| crystal | space group | functional | result |
|---|---|---|---|
| 211 MAX phase AlTa$_2$C | - | OFR2 | volume of the conventional unit cell 113.4 Å³; number of atoms in the cell 8 |
| Rh6Sn5B2 | P-62m | r2SCAN meta-GGA | volume of the conventional unit cell 210.7 Å³; number of formula units Z 1 |
| SrMoAsO6 | P312 | HSE06 hybrid DFT | volume of the conventional unit cell (9 atoms) 120.2 Å³ |
| Lu | P6$_3$/mmc, hexagonal | rVV10 | volume of the conventional unit cell 57.44 Å³; number of atoms in the cell 2; volume per atom 28.72 Å³ |
| intermetallic Ir$_2$Ni | C2/m, monoclinic | DFT (PBEsol) | volume of the conventional unit cell 156.0 Å³; number of atoms in the cell 12; volume per atom 13.00 Å³ |
| CaCo$_3$Fe$_8$O$_{16}$ (calcium cobalt iron oxide) | R3m, rhombohedral | r2SCAN+U | volume of the conventional unit cell (hexagonal axes) 936.6 Å³; number of formula units Z 3 |
| Cu$_2$ZnSnS$_4$ (copper zinc tin sulfide) | Ama2, orthorhombic | r2SCAN meta-GGA | volume of the conventional unit cell 634.4 Å³; number of atoms in the cell 32 |
| Sc$_{13}$Os$_3$Te$_8$ (scandium osmium telluride) | P-4n2, tetragonal | r2SCAN+rVV10 | volume of the conventional unit cell 1163 Å³; number of formula units Z 2 |
| CsCu$_3$O$_2$ (cesium copper oxide) | P6$_3$/mmc, hexagonal | r2SCAN meta-GGA | volume of the conventional unit cell 257.4 Å³; number of atoms in the cell 12; volume per atom 21.45 Å³ |
| cubic NbKO$_3$ | - | revPBE | volume of the conventional unit cell 66.45 Å³; number of formula units Z 1; volume per atom 13.29 Å³ |
| intermetallic Ru$_3$AgCo$_3$ | R3m, rhombohedral | DFT (PBEsol) | volume of the conventional unit cell (hexagonal axes, Z = 3) 265.1 Å³ |
| Mg$_3$B$_{14}$C$_6$N$_8$ | P-3, trigonal | r2SCANh | volume of the conventional unit cell (Z = 1) 292.9 Å³; volume per atom 9.450 Å³ |